Calculations on Cu₂F₆Mg (space group P3̄1m) with DFT-PBEsol yield a unit cell volume (Z = 1) of 99.52 Å³.
Calculations on Pt₃Se₈V₂ (space group Pbam) with DFT-r2SCAN yield a unit cell volume (26 atoms) of 572.0 Å³.
With r²SCAN+rVV10, we obtain for AsLaSc (space group P4/nmm) a unit cell volume (6 atoms) of 148.8 Å³.
Calculations on Pb₄SiSn (space group Cm) with SevenNet-l3i5 (machine-learned potential) (remark: doubtful: it relaxed to a cell whose proportions differ from the given one's by over 8%) yield a unit cell volume of 460.9 Å³ and a number of atoms in the cell of 12.
Calculations on O1-NiO₂ (space group P3̄m1) with PET-OMat-S+D3(BJ) (machine-learned potential) yield a unit cell volume (3 atoms) of 29.96 Å³ and a volume per atom of 9.988 Å³.
Calculations on GeSi₄ (space group R3̄m) with PET-OMat-S (machine-learned potential) yield a unit cell volume (hexagonal axes, 30 atoms) of 630.1 Å³.
With DFT-r2SCAN, we obtain for Br₄Hg₂O₅Sb₄ (space group C2) a unit cell volume (Z = 4) of 1562 Å³.
Calculations on Rb2VSeCl5 (space group I4mm) with vdW-DF3-opt1 yield a unit cell volume (Z = 2) of 461.0 Å³ and a volume per atom of 25.61 Å³.
With SevenNet-0 (machine-learned potential), we obtain for Al₂As₅BGa₂ (space group R3m) a unit cell volume (hexagonal axes) of 643.6 Å³ and a number of atoms in the cell of 30.
With DFT-r2SCAN, we obtain for cubic perovskite BaO₃Ti a unit cell volume of 64.41 Å³, a number of atoms in the cell of 5 and a volume per atom of 12.88 Å³.
Calculations on At₂Sr (space group P3̄m1) with PET-MAD-S 1.6+D3(BJ) (machine-learned potential) yield a unit cell volume of 139.5 Å³ and a number of atoms in the cell of 3.
Calculations on BaGa₂GeZn (space group C2) with DFT-PBEsol yield a unit cell volume (30 atoms) of 651.7 Å³ and a volume per atom of 21.72 Å³.
Calculations on Ge₂SiTi₃Zr₃ (space group P6̄2m) with PET-OMat-S (machine-learned potential) yield a unit cell volume of 162.5 Å³, a number of formula units Z of 1 and a volume per atom of 18.06 Å³.
With DFT-PBEsol, we obtain for Al₂Ga₃N₄P (space group R3m) a unit cell volume (hexagonal axes) of 374.0 Å³, a number of formula units Z of 3 and a volume per atom of 12.47 Å³.
Calculations on Hf₃O₈Zr (space group C2/m) with MACE-MPA-0 (machine-learned potential) yield a unit cell volume of 309.2 Å³, a number of atoms in the cell of 24 and a volume per atom of 12.89 Å³.
Calculations on Ta8CuRuRh2 (space group I4/mmm) with DFT-HSE06 yield a unit cell volume (24 atoms) of 396.4 Å³.
Calculations on CrO₂S₂V (space group Cmmm) with MACE-MPA-0 (machine-learned potential) yield a unit cell volume (12 atoms) of 172.9 Å³.
With DFT-r2SCAN, we obtain for Ag₂AlCu₂GaTi₂ (space group P4̄m2) a unit cell volume of 119.7 Å³ and a number of formula units Z of 1.
With B3LYP, we obtain for GdPd (space group Cmcm) a unit cell volume (8 atoms) of 191.8 Å³.
With DFT-r2SCAN, we obtain for NbMnAl2 (space group Imm2) a unit cell volume (Z = 2) of 112.3 Å³.
With vdW-DF-C09, we obtain for ZrTiSi2 (space group Pmn21) a unit cell volume of 128.8 Å³, a number of formula units Z of 2 and a volume per atom of 16.10 Å³.
Calculations on Y3RuPt2In2Sn (space group Amm2) with DFT-r2SCAN yield a unit cell volume of 385.6 Å³ and a number of formula units Z of 2.
Calculations on AsK₂Li (space group Cmcm) with r²SCAN+rVV10 yield a unit cell volume (Z = 4) of 476.6 Å³.
Calculations on Br₆F₃La₂Y (space group C2/m) with rVV10 yield a unit cell volume of 716.7 Å³ and a number of atoms in the cell of 24.